compound, space group, theory, remark, formation energy [eV/atom], lab value
NaHfO(AsO4), C2/c, DFT (r2SCAN), -, -2.47, -
RbMg2PuCl8, P-1, r2SCAN+rVV10, -, -2.25, -
ZrCoP, P21/m, DFT (r2SCAN), -, -1.10, -
tantalum(III) nitride, I41md, DFT (LDA), doubtful: it includes the strain energy of another functional's geometry, -1.53, "TaN (phase not stated): formation enthalpy = -252.4 kJ/mol, or -1.308 eV/atom (298 K)"
AgMg2AlSe4, I-42m, r2SCAN+rVV10, -, -1.08, -
Fe4Pd3Pt, P4/mmm, DFT (r2SCAN), -, -0.18, -
BiSbO3, Pna21, PBEsol+D3(BJ), doubtful: it includes the strain energy of another functional's geometry, -1.36, -
Zr2Pd4ZnAl, P-3m1, DFT (r2SCAN), -, -0.76, -
Hg2GeO4, Fddd, DFT (r2SCAN), -, -1.01, -
TiSi5Mo2Ru4, I4/mmm, rMS-RPBEl, -, -0.56, -
Tl2Au4SbBi, Fmmm, DFT (r2SCAN), doubtful: it includes the strain energy of another functional's geometry, -0.03, -
Ba3Sb2P4, C2/c, SevenNet-0 (machine-learned potential), doubtful: it relaxed to a cell whose proportions differ from the given one's by over 8%, -0.73, -
C28H24N8O10Zn, P-1, r2SCAN+rVV10, -, -0.36, -
Ba8RhAu2, C2/m, r2SCAN+rVV10, -, -0.34, -
K7NaSn8O12, R32, hybrid DFT (HSE06), -, -1.41, -
disilver dimolybdate, P-1, hybrid DFT (HSE06), it relaxed far from the starting structure, -1.44, -
SrPdZnAs2, I-4m2, MS-B86bl, doubtful: it includes the strain energy of another functional's geometry, -0.66, -
LaPdGaAl2, Imm2, mBEEF, doubtful: it includes the strain energy of another functional's geometry, -0.81, -
CdHg2Se3, Cmc21, vdW-DF2, -, -0.38, -
Hf2Pd2Au2InAl, P-4m2, DFT (r2SCAN), -, -0.64, -
Pb2NdAl3O8, Pn-3m, DFT (r2SCAN), -, -2.80, -
Nb6FeCo, Pm-3, DFT (r2SCAN), -, 0.01, -
C2H7NS, Cc, r2SCAN+rVV10, -, -0.20, -
MgAs2O6, P-31m, DFT (PBEsol), -, -1.70, -